Simulation summary

| Crystal | Symmetry | Case | Method | Remark | Result |
|---|---|---|---|---|---|
| K<sub>3</sub>NaTh<sub>2</sub>O<sub>6</sub> | No. 15 | thorium on the sodium site | DD-RSH-CAM | further charges may be stable | (2-/1-) defect level above the top of the valence band 6.97 eV; (2-/1-) defect level below the bottom of the conduction band 0.09 eV |
| Y6Zn23 | Fm-3m | - | r²SCAN | - | compression modulus 84 GPa |